Simulation summary

crystal  symmetry  functional  result
Mg4As2Se  P-6m2  DFT (r2SCAN)  volume of the unit cell (Z = 1) 189.9 Å³; volume per atom 27.12 Å³
tin silicide SnSi2  I4/mmm  GFN1-xTB (tight binding)  cell volume (Z = 2) 100.4 Å³; volume per atom 16.74 Å³
zirconium vanadium carbide ZrVC2  P4/mmm  MACE-MPA-0 (machine-learned potential)  volume of the conventional unit cell (4 atoms) 44.60 Å³; volume per atom 11.15 Å³
ordered Nb0.125Ta0.875  P4/mmm  DFT-PBEsol  unit cell volume (8 atoms) 141.2 Å³; volume per atom 17.65 Å³